According to r2SCAN+rVV10, a-Si0.69Mg0.31O0.461N0.819 (remark: a learned potential made the glass; this method failed its lab check; its conductivities tend to be low) has a thermal conductivity at 300 K from Allen-Feldman theory of 1.24 W/(m·K) and a thermal diffusivity at 300 K of 0.570 mm²/s.

At the r2SCAN+rVV10 level, a-(HfO2)0.484(ZrO2)0.418(Y2O3)0.099 (remark: a learned potential made the glass; this method failed its lab check; its conductivities tend to be low) shows a thermal conductivity at 300 K from Allen-Feldman theory of 0.905 W/(m·K) and a thermal diffusivity at 300 K of 0.360 mm²/s.

According to r2SCAN+rVV10, a-(SnO2)0.526(Al2O3)0.167(In2O3)0.115(ZnO)0.192 (remark: a learned potential made the glass; this method failed its lab check; its conductivities tend to be low) has a thermal conductivity at 300 K from Allen-Feldman theory of 0.789 W/(m·K) and a thermal diffusivity at 300 K of 0.316 mm²/s.

At the r2SCAN+rVV10 level, a-Sn15Te85 (remark: a learned potential made the glass; this method failed its lab check; its conductivities tend to be low) shows a thermal conductivity at 300 K from Allen-Feldman theory of 0.162 W/(m·K) and a thermal diffusivity at 300 K of 0.140 mm²/s.

According to r2SCAN+rVV10, a-Si0.93Mg0.07O0.965N0.643 (remark: a learned potential made the glass; this method failed its lab check; its conductivities tend to be low) has a thermal conductivity at 300 K from Allen-Feldman theory of 1.05 W/(m·K) and a thermal diffusivity at 300 K of 0.552 mm²/s.

At the r2SCAN+rVV10 level, a-Ge40Sb26Te14Se20 (remark: a learned potential made the glass; this method failed its lab check; its conductivities tend to be low) shows a thermal conductivity at 300 K from Allen-Feldman theory of 0.171 W/(m·K) and a thermal diffusivity at 300 K of 0.124 mm²/s.

According to r2SCAN+rVV10, a-Ge48Te34Se18 (remark: a learned potential made the glass; this method failed its lab check; its conductivities tend to be low) has a thermal conductivity at 300 K from Allen-Feldman theory of 0.169 W/(m·K) and a thermal diffusivity at 300 K of 0.124 mm²/s.

According to r2SCAN+rVV10, a-(Al2O3)0.439(MgO)0.245(GeO2)0.201(SiO2)0.115 (remark: a learned potential made the glass; this method failed its lab check; its conductivities tend to be low) has a thermal conductivity at 300 K from Allen-Feldman theory of 1.25 W/(m·K) and a thermal diffusivity at 300 K of 0.520 mm²/s.

At the r2SCAN+rVV10 level, a-(Al2O3)0.25(HfO2)0.375(SiO2)0.375 (remark: a learned potential made the glass; this method failed its lab check; its conductivities tend to be low) shows a thermal conductivity at 300 K from Allen-Feldman theory of 0.790 W/(m·K) and a thermal diffusivity at 300 K of 0.354 mm²/s.

According to r2SCAN+rVV10, 71.8SiO2·19.9Y2O3·8.3B2O3 glass (remark: a learned potential made the glass; this method failed its lab check; its conductivities tend to be low) has a thermal conductivity at 300 K from Allen-Feldman theory of 0.742 W/(m·K) and a thermal diffusivity at 300 K of 0.374 mm²/s.

At the r2SCAN+rVV10 level, amorphous Sn75Zn14In11 oxide (remark: a learned potential made the glass; this method failed its lab check; its conductivities tend to be low) shows a thermal conductivity at 300 K from Allen-Feldman theory of 0.829 W/(m·K) and a thermal diffusivity at 300 K of 0.330 mm²/s.

According to r2SCAN+rVV10, a-(ZnO)0.802(Ga2O3)0.156(In2O3)0.042 (remark: a learned potential made the glass; this method failed its lab check; its conductivities tend to be low) has a thermal conductivity at 300 K from Allen-Feldman theory of 0.765 W/(m·K) and a thermal diffusivity at 300 K of 0.291 mm²/s.